compound; space group; theory; sizes of spin moments (with spin-orbit coupling, Np) [μB]; net spin moment (with spin-orbit coupling) [μB per formula unit]
K2Np3O8(SeO3)2; P-1; r²SCAN+U; 0.74; 0.93